Computed values

| Crystal | Space group | Functional | Result |
|---|---|---|---|
| orthorhombic indium bismuth oxide (In₃BiO₇) | Cmcm | PBEsol | conventional cell volume 562.9 Å³; number of atoms in the cell 44 |
| monoclinic C₂H₉N₄Te₄P | Cc | PET-OMat-S+D3(BJ) (machine-learned potential) | unit cell volume (Z = 4) 1265 Å³; volume per atom 15.82 Å³ |
| Au5Ag | P-62m | r²SCAN+SOC | unit cell volume 104.1 Å³; number of formula units Z 1 |
| monoclinic titanium vanadium nitride (Ti₃V₂N₅) | P2/c | r²SCAN | unit cell volume 185.8 Å³; number of formula units Z 2; volume per atom 9.290 Å³ |